DFT-r2SCAN predicts that a (331)-oriented Nb$_{3}$W surface [Fm$\bar{3}$m] has a vacuum work function of 4.2 eV.

r²SCAN, against HSE06's band edges gives Al at an interstitial site in wurtzite-stannite Cu$_{2}$MgSiS$_{4}$ a depth of the donor charge transition level from the CBM of 1.34 eV, a defect acceptor level above the valence band edge of 2.01 eV and an ionisation energy of the defect's deepest level with respect to the closer band edge of 1.34 eV.

DFT-HSE06 gives Rb$_{2}$Ag$_{2}$NpS$_{4}$ [C2/m] a calculated E$_{g}$^dir of 1.97 eV.

r²SCAN+rVV10 predicts that WMoTeS$_{2}$Se [Pm] has a directional harmonic mean hole mass ⟨1/m$_{h}$*⟩⁻¹ of 1.065 mₑ, a frequency of the highest optical mode at Γ in the computed cell of 413.0 cm-1 and a mixing energy relative to WMoS$_{3}$Se and WMoTe$_{3}$Se in the R3m structure of 6.644 meV per atom.

DFT-r2SCAN gives MgNi$_{3}$As$_{2}$ [C2/m] a Ni 3d projected DOS at the Fermi level (states/eV per Ni atom) of 0.59, an As 4s projected DOS at the Fermi level (states/eV per As atom) of 0.035 and an As 4p projected DOS at the Fermi level (states/eV per As atom) of 0.34.

r²SCAN+rVV10 predicts that a neutral F vacancy in NiRhF6 [R-3] (32-atom cell) has a net spin magnetic moment per cell of 11 Bohr magnetons and a largest local magnetic moment (spin contribution) of 1.820 Bohr magnetons.

DFT-r2SCAN predicts that LaPtP [P6$_{3}$/mmc] has an ε$_{2}$^inter(0.5 eV) of 24, an ε$_{2}$^inter(0.75 eV) of 14, an ε$_{2}$^inter(1 eV) of 10, an ε$_{2}$^inter(1.25 eV) of 26, an ε$_{2}$^inter(1.5 eV) of 19 and an ε$_{2}$^inter(2 eV) of 9.4.

r²SCAN+rVV10 predicts that I4/mmm WSi2(001) on Fm-3m Cs2PtCl6(100) has a minimum interfacial distance of 2.15 Å and an interface dipole (ID) of 0.12 eV.

DFT-r2SCAN gives AgRuO$_{4}$ [I4$_{1}$/a] a ratio of bulk modulus to shear modulus of 3.15, a P-wave velocity V$_{P}$ of 3.73 km/s, a transverse elastic wave velocity v$_{t}$ of 1.76 km/s, a mean sound velocity v$_{m}$ of 1.98 km/s, a Debye temperature T$_{D}$ of 252 K and a κ$_{ph}$,min of 0.73 W m-1 K-1.

DFT-r2SCAN predicts that Ta 4f in TaSbO$_{4}$ [Pnna] (reference: tantalum, in space group 229) has a binding energy relative to the valence band maximum of 23.82 eV, a BE shift of 2.22 eV, an initial-state contribution to the core-level shift of 0.55 eV and a screening contribution to the core-level shift of 1.67 eV.

HSE06 with spin–orbit coupling predicts that electrons in SrLaMgNbO6 [I-4] has a peak τ-scaled power factor σS²/τ at 300 K of 24 ×10¹⁰ W/(m K² s), a peak τ-scaled power factor σS²/τ at 600 K of 43 ×10¹⁰ W/(m K² s) and a peak τ-scaled power factor σS²/τ at 900 K of 49 ×10¹⁰ W/(m K² s).

r²SCAN+rVV10 with HSE06 band edges predicts that cubic ThN(100)/tetragonal InGaAs$_{2}$(001) [zincblende (100)] (remark: this method failed a lab check: a barrier's change between two metals on one substrate) has an n-type Schottky barrier of -0.0284 eV and a p-type Schottky barrier of 0.587 eV.

vdW-DF3-opt2 gives Cu4Pb4SSe4Te [P-1, #2] a calculated band gap E$_{g}$ of 0.0 eV.

r²SCAN with spin–orbit coupling predicts that LiMgBrCl2 [P21/m] has a valence-band spin splitting Δ$_{v}$ of 0.00 meV, a valence-band linear Rashba/Dresselhaus spin-splitting coefficient of 0.00 eV Å, a CB spin splitting of 0.00 meV and a linear spin-splitting coefficient of the conduction band of 0.00 eV Å.

r²SCAN+rVV10 shifted to the HSE06 gap gives K$_{3}$NaTl$_{2}$Br$_{6}$ [C2/m] a direct absorption onset at α = 1 μm⁻¹ of 4.50 eV, a calculated absorption threshold measured from the band-gap energy of 0.14 eV, a direct absorption onset at α = 10 μm⁻¹ of 4.94 eV, a direct absorption coefficient at 589 nm of 0.00 per μm and an ideal solar cell efficiency η (thickness L = 0.5 μm, direct absorption) of 0.0 %.

DFT-r2SCAN predicts that Fr$_{2}$KPdF$_{6}$ [I4/mmm] has an in-plane electron effective mass m*$_{ab}$ of 26 mₑ.

r²SCAN with spin–orbit coupling gives CsPbRhF6 [Imma] an E$_{g}$ (r2SCAN+SOC) of 1.31 eV.

HSE06 with spin–orbit coupling predicts that holes in MgSiF6 [R-3] (remark: The holes are so heavy that they may hop rather than move in bands, which the calculation assumes) has a thermopower S with 1e+18 carriers/cm³ at 300 K of 855 μV/K, a thermopower S with 1e+19 carriers/cm³ at 300 K of 657 μV/K, a thermopower S with 1e+20 carriers/cm³ at 300 K of 459 μV/K and a thermopower S with 1e+21 carriers/cm³ at 300 K of 266 μV/K.

DFT-PBEsol gives CsAcSeTe [R3m] (-2.4% axial strain in the [0001] direction) a softest optical mode frequency at q = 0 (negative if unstable) of 51.51 cm-1.

r²SCAN+DMFT at 600 K with a fixed double counting predicts that YCo$_{2}$Si [Pnma] (double counting: fixed, bands: r2scan, kelvin: 600) has a magnetic-ion share of the DMFT DOS at the gap edge where that share is smaller (0 if gapless or if a wide band sets the gap) of 0.00 %.

DFT-r2SCAN predicts that DyPtSi [Pnma] has an ε′(633 nm) of 1.7 and an absorptive part ε$_{2}$ of the complex permittivity for 633 nm light of 15.

r²SCAN+rVV10 predicts that Fd-3m LaRu2(111) on P-3m1 HfS2(0001) (remark: this method failed a lab check: work of separation) has a work of interfacial separation of 1.42 J/m^2.

DFT-r2SCAN gives Cs$_{2}$TeBr$_{4}$I$_{2}$ [C2/m] (remark: without LO-TO splitting) a top zone-centre optical mode of 182 cm-1.

DFT-r2SCAN gives LaMg$_{3}$Ir$_{2}$ [C2/m] a stiffness coefficient c$_{11}$ of 136 GPa, a stiffness coefficient c$_{12}$ of 53.3 GPa, a stiffness coefficient c$_{13}$ of 49.0 GPa, a stiffness coefficient c$_{22}$ of 128 GPa, a stiffness coefficient c$_{23}$ of 70.7 GPa and a stiffness coefficient c$_{33}$ of 99.6 GPa.

DFT-PBEsol gives Ti$_{5}$As$_{3}$ [Pnma] an electrical resistivity along the a axis at 300 K of 270 μΩ-cm, a b-axis resistivity at 300 K of 290 μΩ-cm and a resistivity parallel to c at 300 K of 300 μΩ-cm.

r²SCAN with HSE06's shift gives a-Al$_{0.39}$Zn$_{0.34}$Sn$_{0.27}$O$_{1.465}$ (remark: a learned potential made the glass) a calculated optical band gap (Tauc) of 3.090 eV and a refractive index (633 nm) of 1.900.

DFT-r2SCAN predicts that MnPd4Al5 [P4/mmm] has a Mn 3d projected DOS at the Fermi level (states/eV per Mn atom) of 0.67, a Pd 4d projected DOS at the Fermi level (states/eV per Pd atom) of 0.20 and an Al 3p projected DOS at the Fermi level (states/eV per Al atom) of 0.28.

DFT-r2SCAN predicts that Hf$_{2}$MnAg [P4/mmm] has a C$_{abs}$/V of a small sphere in water (400–700 nm) of 12 μm²/μm³ and a C$_{abs}$/V of a small sphere in water (700–1350 nm) of 6.2 μm²/μm³.

r²SCAN+U+rVV10 gives K$_{2}$NaFeCl$_{6}$ [Fm$\bar{3}$m] an E above hull of 7 meV per atom and a calculated density of 2.43 g/cc.

r²SCAN+SOC gives HfZrPtTe$_{6}$ [Cm] an average DOS within approximately ±0.2 eV of the Fermi level of 0.179 states/eV per atom.

r²SCAN+rVV10 gives Rb$_{3}$Np$_{3}$SnS$_{8}$ [R$\bar{3}$m] a hole effective mass in the ab plane of 0.75 mₑ.

DFT-r2SCAN predicts that K$_{2}$Zn$_{2}$O$_{3}$ [C2/m] has an electron effective mass at 7° from the a axis of 0.32 mₑ, a conduction-band effective mass along b of 0.33 mₑ and a m$_{e}$* (7° from c*) of 0.46 mₑ.